Computed values

With r2SCAN+rVV10, we obtain for glassy Si0.663C0.337:H (11 at.% H, ρ = 2.535 g/cm³) (remark: a learned potential made the glass) a harmonic heat capacity (500 K) of 0.986 J/(g K) and a harmonic heat capacity (600 K) of 1.04 J/(g K).

Calculations on glassy C-B-N (18 at.% B and 17 at.% N, balance C, ρ = 2.546 g/cm³) with r2SCAN+rVV10 (remark: a learned potential made the glass) yield a harmonic heat capacity (500 K) of 1.29 J/(g K) and a harmonic heat capacity (600 K) of 1.45 J/(g K).